Calculations on AuCuY2 in Fm-3m, no. 225 with DFT (PBEsol) yield a conventional cell volume of 341.9 Å³ and a number of formula units Z of 4. With DFT (PBE), we obtain for CaCd3Ni2 in Cmcm, no. 63 a conventional cell volume of 471.6 Å³ and a number of formula units Z of 4. With HSE06 hybrid DFT, we obtain for O3VY in Pnma, no. 62 a conventional cell volume (20 atoms) of 223.8 Å³. Calculations on anti-CdI2-type dititanium oxide with SevenNet-l3i5 (machine-learned potential) yield a conventional cell volume (3 atoms) of 36.99 Å³ and a volume per atom of 12.33 Å³. Calculations on Ga6N8SiZn in Pm, no. 6 with DFT (PBEsol) yield a conventional cell volume (Z = 1) of 177.7 Å³ and a volume per atom of 11.11 Å³. With r2SCAN meta-GGA, we obtain for Ca2NdO6Sb in P21/c, no. 14 a conventional cell volume of 274.6 Å³, a number of atoms in the cell of 20 and a volume per atom of 13.73 Å³. Calculations on GaS2 in P-1, no. 2 with r2SCAN+D3(BJ) yield a conventional cell volume (6 atoms) of 133.5 Å³. Calculations on B2BaSe5Sr in P1, no. 1 with r2SCAN meta-GGA yield a conventional cell volume (Z = 1) of 275.4 Å³. With r2SCAN meta-GGA, we obtain for BaSb in C2/m, no. 12 a conventional cell volume of 322.6 Å³ and a number of atoms in the cell of 8. With DFT (PBEsol), we obtain for NaTlSSe in I212121 a conventional cell volume of 471.4 Å³ and a number of formula units Z of 4. With TM, we obtain for BrCl4Cs2IS in I4mm, no. 107 a conventional cell volume (Z = 2) of 555.7 Å³. Calculations on RhV8 in I4/mmm, no. 139 with HSEsol yield a conventional cell volume of 227.7 Å³ and a number of formula units Z of 2. Calculations on Th3P4-type U3As4 in I-43d with r2SCAN meta-GGA yield a conventional cell volume (28 atoms) of 637.8 Å³. With r2SCAN meta-GGA, we obtain for Ca2N3V in Cmce, no. 64 a conventional cell volume of 674.4 Å³ and a number of atoms in the cell of 48. With r2SCAN meta-GGA, we obtain for zirconium monoarsenide (ZrAs) in R3m, no. 160 a conventional cell volume (hexagonal axes) of 245.8 Å³, a number of formula units Z of 6 and a volume per atom of 20.48 Å³. Calculations on Cu2InLuO4 in P-3m1, no. 164 with DFT (PBEsol) yield a conventional cell volume (8 atoms) of 113.6 Å³.